DFT results

When Mg3ZnO4 (P3m1) is calculated with PBE, the unit cell volume is 97.97 Å³ and the number of formula units Z is 1.
We ran r2SCAN+rVV10 on TiSmRb2Se4 (R-3m) and found that its unit cell volume (hexagonal axes) is 687.4 Å³ and its number of formula units Z is 3.
We ran r2SCAN+D3(BJ) on CdSnGeZnO4 (Pm) and found that its unit cell volume (8 atoms) is 112.6 Å³.
We ran r2SCAN on face-centered cubic lanthanum and found that its unit cell volume (4 atoms) is 150.3 Å³ and its volume per atom is 37.58 Å³.
We ran r2SCAN+rVV10 on Cr3RbCs2Se6 (Cm) and found that its unit cell volume (24 atoms) is 610.6 Å³.
When FeSc2 (I4/mmm) is calculated with r2SCAN, the unit cell volume is 111.6 Å³ and the number of formula units Z is 2.
When RuCuLaSrO6 (Pc) is calculated with r2SCAN+U, the unit cell volume is 246.6 Å³ and the number of formula units Z is 2.
When NpNa4O5 (I4/m) is calculated with r2SCAN+U, the unit cell volume is 257.4 Å³ and the number of formula units Z is 2.
When CdH2SCl2 (Cmc21) is calculated with r2SCAN+rVV10, the unit cell volume is 454.6 Å³ and the number of atoms in the cell is 24.
When BiPtDy (F-43m) is calculated with r2SCAN, the unit cell volume is 302.9 Å³ and the number of formula units Z is 4.
When AlInPSb (Pmm2) is calculated with PET-OMAD-S (machine-learned potential), the unit cell volume is 107.6 Å³ and the number of formula units Z is 1.
When germanium antimonide (GeSb) (Fm-3m) is calculated with PBEsol, the unit cell volume is 187.3 Å³ and the number of formula units Z is 4.
When ordered In0.4Al0.6N (R-3m) is calculated with CHGNet 0.3.0 (machine-learned potential), the unit cell volume (hexagonal axes) is 309.7 Å³ and the number of atoms in the cell is 30.
We ran PET-OMat-S (machine-learned potential) on FeLaSb2 (P4/nmm) (remark: not the ground state) and found that its unit cell volume is 195.5 Å³ and its number of atoms in the cell is 8.
We ran MACE-MPA-0 (machine-learned potential) on Ni2HfSi2 (I4/mmm) and found that its unit cell volume is 136.4 Å³ and its number of atoms in the cell is 10.
When RhAl2Se5 (C2/m) is calculated with r2SCAN+rVV10, the unit cell volume (Z = 4) is 697.3 Å³.
We ran r2SCANh on RuZn8Cu16Si7Te16S16 (P2) and found that its unit cell volume is 1401 Å³ and its number of formula units Z is 1.
We ran r2SCAN on Cu2TlAlSe4 (I-4) and found that its unit cell volume (Z = 2) is 377.5 Å³.
We ran r2SCAN on Al3Cu2Pd (P4/mmm) and found that its unit cell volume (6 atoms) is 80.14 Å³.
We ran r2SCAN on NiHf6Ge2 (P-62m) and found that its unit cell volume is 170.4 Å³, its number of formula units Z is 1 and its volume per atom is 18.94 Å³.
When Zn4CoRu3La2 (P-4m2) is calculated with r2SCAN, the unit cell volume (Z = 1) is 183.7 Å³.
We ran MACE-MPA-0 (machine-learned potential) on BiTa3K3CsO12 (R-3m) and found that its unit cell volume (hexagonal axes) is 837.9 Å³ and its number of atoms in the cell is 60.
When MnYC2 (Cmcm) is calculated with r2SCAN, the unit cell volume (16 atoms) is 194.1 Å³.
When GaZnMgAgS4 (I-4) is calculated with SevenNet-0 (machine-learned potential), the unit cell volume (16 atoms) is 350.4 Å³.